DFT results

At the r²SCAN level, AgGa₅Al₆ (space group C2/m, #12) shows an energy above the ground-state hull of 90 meV/atom, an atomisation energy per atom of 3.14 eV/atom, a density of states at the Fermi energy of 0.35 per eV per atom, a bare Sommerfeld coefficient of 10.0 mJ/(mol K²) and a mass per unit volume of 5.17 g/cm^3.

According to PBEsol+DMFT, Ta₂WVS₈ (space group Pmm2, #25) has a γ of 29.45 mJ/(mol K²).

At the r²SCAN level, FeCo₂Pt₅ (space group Pbam, #55) shows an energy above the ground-state hull of 28 meV/atom, an atomisation energy per atom of 5.52 eV/atom, a density of states at the Fermi energy of 0.63 per eV per atom, a bare Sommerfeld coefficient of 11.92 mJ/(mol K²), a mass per unit volume of 16.91 g/cm^3 and a formation enthalpy with spin-orbit coupling of -0.188 eV/atom.

According to r²SCAN, CaAgZn (space group Ima2, #46) has an energy above the ground-state hull of 3 meV/atom, an atomisation energy per atom of 2.44 eV/atom, a density of states at the Fermi energy of 0.53 per eV per atom, a bare Sommerfeld coefficient of 3.75 mJ/(mol K²) and a mass per unit volume of 5.43 g/cm^3.